First-principles data

Crystal; Space group; System; Method; Remark; Result
Ag3 Au2 Y3; P-62m, No. 189; -; r2SCAN; metallic, and in good metals electrons carry most of the heat; "bulk over shear modulus 2.72; longitudinal sound speed 3.67 km/s; transverse sound speed 1.82 km/s; mean sound speed 2.05 km/s; Debye temperature 215 K; minimum lattice thermal conductivity 0.51 W/(m K)"
InTiI4; C2/m; -; r2SCAN + SOC; -; "orbital moments (spins along [0.47 0 1], Ti) 0.032 μB; orbital moments (spins along b, Ti) -0.053 μB"
K2RuO2F4; C2/m; N substituting for O, 1 in 8; r2SCAN; -; net spin moment of the cell 1 μB
Br4 Cl2 Co1 Cs2; Immm, No. 71; -; r2SCAN+U+rVV10; -; "electrons per atom (filled shells, Cl 3p) 5.5; band centre from the Fermi level (filled shells, Cl 3p) -2.01 eV"